Simulation summary

Formula  Space group  Theory  Result
Zr2TiNi4As4  Pm  r2SCAN  worst-axis ρ$_{0λ}$ 105 ×10⁻¹⁶ Ω m²
Zr2PdAl6  P-3m1  r2SCAN  worst-axis ρ$_{0λ}$ 39.2 ×10⁻¹⁶ Ω m²
La$_3$Pt$_4$  R$\bar{3}$  r2SCAN  worst-axis ρ$_{0λ}$ 38.5 ×10⁻¹⁶ Ω m²
Y2Pd3ZnSn4  P-4m2  r2SCAN  worst-axis ρ$_{0λ}$ 28.1 ×10⁻¹⁶ Ω m²
Ga$_3$RuV$_{12}$  Pmmm  r2SCAN  worst-axis ρ$_{0λ}$ 15.8 ×10⁻¹⁶ Ω m²
BaGa$_2$Pt$_3$  P6/mmm  r2SCAN  worst-axis ρ$_{0λ}$ 35.7 ×10⁻¹⁶ Ω m²
BaGa$_8$Pd$_4$  I4/mmm  r2SCAN  worst-axis ρ$_{0λ}$ 29.5 ×10⁻¹⁶ Ω m²
IrMg$_2$P  Amm2  r2SCAN  worst-axis ρ$_{0λ}$ 22.0 ×10⁻¹⁶ Ω m²
Mg4Pd5Al  P4/mmm  r2SCAN  worst-axis ρ$_{0λ}$ 12.1 ×10⁻¹⁶ Ω m²
D8m Mo$_5$Si$_3$  -  r2SCAN  worst-axis ρ$_{0λ}$ 17.9 ×10⁻¹⁶ Ω m²
BaCu3Sb2  C2/m  r2SCAN  worst-axis ρ$_{0λ}$ 68.9 ×10⁻¹⁶ Ω m²
FeNi$_6$V  P4/mmm  r2SCAN  worst-axis ρ$_{0λ}$ 62.9 ×10⁻¹⁶ Ω m²
AlGa$_2$Pd$_4$Sc  R$\bar{3}$m  r2SCAN  worst-axis ρ$_{0λ}$ 12.3 ×10⁻¹⁶ Ω m²
AuInTi$_2$  P4/mmm  r2SCAN  worst-axis ρ$_{0λ}$ 19.0 ×10⁻¹⁶ Ω m²; degree of transport spin polarisation -18 %
CuSiSm  P6$_3$/mmc  r2SCAN  worst-axis ρ$_{0λ}$ 88.5 ×10⁻¹⁶ Ω m²
LaFe12  I4/mmm  r2SCAN  worst-axis ρ$_{0λ}$ 17.9 ×10⁻¹⁶ Ω m²; degree of transport spin polarisation 50 %
Ti5Ni6Zn  Immm  r2SCAN  worst-axis ρ$_{0λ}$ 16.8 ×10⁻¹⁶ Ω m²
AuTaZn$_2$  P4/mmm  r2SCAN  worst-axis ρ$_{0λ}$ 21.2 ×10⁻¹⁶ Ω m²
YSc3Rh2  Pmc21  r2SCAN  worst-axis ρ$_{0λ}$ 32.2 ×10⁻¹⁶ Ω m²
La$_2$Pt$_3$Sn$_5$  Cmc2$_1$  r2SCAN  worst-axis ρ$_{0λ}$ 91.6 ×10⁻¹⁶ Ω m²
TeTi$_5$  Cmmm  r2SCAN  worst-axis ρ$_{0λ}$ 39.0 ×10⁻¹⁶ Ω m²
Hf2Cr3Ir  P63/mmc  r2SCAN  worst-axis ρ$_{0λ}$ 22.8 ×10⁻¹⁶ Ω m²; degree of transport spin polarisation -18 %
B$_8$CeEu  Cmmm  r2SCAN  worst-axis ρ$_{0λ}$ 60.2 ×10⁻¹⁶ Ω m²
C$_3$Ge$_3$Hf$_2$V$_4$  C2/c  r2SCAN  worst-axis ρ$_{0λ}$ 36.1 ×10⁻¹⁶ Ω m²